- Ti3NbGa2N2 [P3m1]: r2SCAN G 114 GPa, tensile modulus 281 GPa, ν 0.24, density ρ 6.37 g/cc, bulk modulus (K) 179 GPa, universal anisotropic index 0.09
- Ca2Mg3Zn [R-3m]: r2SCAN G 23.0 GPa, tensile modulus 56.5 GPa, ν 0.23, density ρ 2.33 g/cc, bulk modulus (K) 34.5 GPa, universal anisotropic index 0.59
- Mg3NbRh4 [Pmmm]: r2SCAN G 70 GPa, tensile modulus 181 GPa
- Se2S [P21/c]: r2SCAN G 7 GPa, tensile modulus 18 GPa
- YCu2Ga5 [Immm]: r2SCAN G 45.6 GPa, tensile modulus 118 GPa, ν 0.29, density ρ 7.05 g/cc, bulk modulus (K) 93.3 GPa, universal anisotropic index 0.19
- Y3MoB7 [Cmcm]: r2SCAN G 151 GPa, tensile modulus 350 GPa, ν 0.16, density ρ 5.52 g/cc, bulk modulus (K) 172 GPa, universal anisotropic index 0.13
- antiperovskite Ca3TlN: r2SCAN G 38.0 GPa, tensile modulus 92.0 GPa, ν 0.21, density ρ 4.73 g/cc, bulk modulus (K) 53.0 GPa, universal anisotropic index 0.15
- Pt4Cu3B3 [I-43d]: r2SCAN G 44.1 GPa, tensile modulus 124 GPa, ν 0.41, density ρ 14.2 g/cc, bulk modulus (K) 223 GPa, universal anisotropic index 1.2
- Y5AgSe8 [F-43m]: r2SCAN+rVV10 G 13.9 GPa, tensile modulus 38.5 GPa, ν 0.39, density ρ 4.84 g/cc, bulk modulus (K) 57.6 GPa, universal anisotropic index 0.97
- V6FeAl [Pm-3]: r2SCAN G 89.3 GPa, tensile modulus 228 GPa, ν 0.28, density ρ 6.17 g/cc, bulk modulus (K) 170 GPa, universal anisotropic index 0.23
- Li2Hf3Te7 [R3]: r2SCAN+rVV10 G 19 GPa, tensile modulus 47 GPa
- double perovskite tricalcium tellurate: r2SCAN G 68.8 GPa, tensile modulus 175 GPa, ν 0.27, density ρ 4.40 g/cc, bulk modulus (K) 125 GPa, universal anisotropic index 0.22
- CuZn2SeO6 [C2/c]: r2SCAN G 53.1 GPa, tensile modulus 143 GPa, ν 0.35, density ρ 5.77 g/cc, bulk modulus (K) 157 GPa, universal anisotropic index 1.6
- Li2HgSiSe4 [I-42m]: r2SCAN+rVV10 G 16 GPa, tensile modulus 43 GPa
- FeGa2AlO6 [P-6m2]: r2SCAN+U G 87 GPa, tensile modulus 229 GPa
- Co2Ge3 [C2/c]: r2SCAN G 66.7 GPa, tensile modulus 171 GPa, ν 0.28, density ρ 7.61 g/cc, bulk modulus (K) 126 GPa, universal anisotropic index 1.2